Calculated properties

When Ba2TbNbO6 (space group I4/m, no. 87) is calculated with PBE (remark: 4f moments left out), the magnetic moment is 0.00 μB/formula unit.
When Y3Fe2 (space group P4/mbm, no. 127) is calculated with r²SCAN, the magnetic moment is 3.09 μB/formula unit.
When CsCuS4 (space group P2_12_12_1, no. 19) is calculated with r²SCAN, the magnetic moment is 0.00 μB/formula unit.
When Li2GdLaSi3 (space group Cmcm, no. 63) is calculated with PBE+U (remark: another spin order may be lower), the magnetic moment is 7.10 μB/formula unit.
We ran PW91 on Mn2CoNi (space group P4/mmm, no. 123) and found that its magnetic moment is 8.71 μB/formula unit.
When MoFePt2 (space group Pmmm, no. 47) is calculated with PBEsol, the magnetic moment is 0.00 μB/formula unit.
We ran r2SCAN+rVV10 on Mn2SCl2 (space group P-3m1) and found that its magnetic moment is 0.00 μB/formula unit.
We ran r2SCAN0 on Ba9Ca17ScO27 (space group P3m1) and found that its magnetic moment is 0.00 μB/formula unit.
We ran r2SCAN+U on CsPuCl4 (space group P2_1/c, no. 14) and found that its magnetic moment is 5.00 μB/formula unit.
We ran r2SCAN+D4 on Tm2Te5 (space group Cmcm) (remark: 4f moments left out) and found that its magnetic moment is 0.00 μB/formula unit.
When TaBO4 (space group I4_1/a, no. 88) is calculated with r²SCAN, the magnetic moment is 0.00 μB/formula unit.
When YbO2 (space group C2/m, no. 12) is calculated with r²SCAN, the magnetic moment is 0.00 μB/formula unit.
When ScCd3 (space group P6_3/mmc, no. 194) is calculated with r²SCAN, the magnetic moment is 0.00 μB/formula unit.
We ran r²SCAN on Ba2ScCl7 (space group P4_2/m, no. 84) and found that its magnetic moment is 0.00 μB/formula unit.
We ran TM on Sr2Fe2OS2H2 (space group I4/mmm, no. 139) (remark: another spin order may be lower) and found that its magnetic moment is 7.60 μB/formula unit.
When Cs4CuAgP2 (space group C2/m, no. 12) is calculated with r²SCAN, the magnetic moment is 0.00 μB/formula unit.